We ran DFT (PBEsol) on CuPt-type Ga2AsSb and found that its unit cell volume (hexagonal axes) is 309.4 Å³ and its number of formula units Z is 3.
We ran DFT (PBEsol) on cubic SnPd2Y (Fm-3m, no. 225) and found that its unit cell volume (Z = 4) is 299.9 Å³.
When monoclinic AuK5I4 (C2/m, no. 12) is calculated with DFT (PBEsol), the unit cell volume is 834.3 Å³ and the number of atoms in the cell is 20.
We ran AM05+SOC on B2 AlIr (Pm-3m, no. 221) and found that its unit cell volume (2 atoms) is 26.66 Å³.